First-principles data

- MgZnBiSbN4 (space group Pc, #7): mTASK onset of strong absorption (10 per μm) 2.443 eV, reflectance at 589 nm 24.97 %, refractive index at 589 nm 2.998, extinction coefficient at 589 nm 0.002, refractive index at 193 nm 2.138, extinction coefficient at 193 nm 1.259
- CaAgSb (space group Pnma, #62), under biaxial strain of +1.5% in the (001) plane, other dimensions fixed: ωB97X onset of strong absorption (10 per μm) 5.256 eV, reflectance at 589 nm 20.33 %, refractive index at 589 nm 2.643, extinction coefficient at 589 nm 0.000, refractive index at 193 nm 4.324, extinction coefficient at 193 nm 1.715
- Hg2GeS4 (space group I-42m, #121): evGW0@r²SCAN onset of strong absorption (10 per μm) 3.161 eV, reflectance at 589 nm 21.57 %, refractive index at 589 nm 2.734, extinction coefficient at 589 nm 0.007, refractive index at 193 nm 2.362, extinction coefficient at 193 nm 1.054
- Ba4Ga6O12S (space group I-43m, #217), with the lattice vectors of Sr4Ga6O12S: DFT-r2SCAN onset of strong absorption (10 per μm) 4.714 eV, reflectance at 589 nm 8.521 %, refractive index at 589 nm 1.825, extinction coefficient at 589 nm 0.000, refractive index at 193 nm 1.913, extinction coefficient at 193 nm 0.321
- Cs2HfBr5I (space group I4mm): DFT-HSE06 onset of strong absorption (10 per μm) 4.065 eV, reflectance at 589 nm 10.68 %, refractive index at 589 nm 1.971, extinction coefficient at 589 nm 0.000, refractive index at 193 nm 2.229, extinction coefficient at 193 nm 0.327
- CdPb3SSe3 (space group Immm, #71), 42% unlike-species pairs, Imm2 ordering: DFT-r2SCAN onset of strong absorption (10 per μm) 1.815 eV, reflectance at 589 nm 45.94 %, refractive index at 589 nm 4.918, extinction coefficient at 589 nm 1.168, extinction coefficient at 193 nm 1.402
- MgZnGeO4 (space group Cm, #8): DFT-HSE06 onset of strong absorption (10 per μm) 5.241 eV, reflectance at 589 nm 8.221 %, refractive index at 589 nm 1.804, extinction coefficient at 589 nm 0.000, refractive index at 193 nm 2.005, extinction coefficient at 193 nm 0.269
- Sr2LuInTe4 (space group P2/m): HSE12s onset of strong absorption (10 per μm) 2.267 eV, reflectance at 589 nm 30.02 %, refractive index at 589 nm 3.383, extinction coefficient at 589 nm 0.357, refractive index at 193 nm 1.219, extinction coefficient at 193 nm 2.241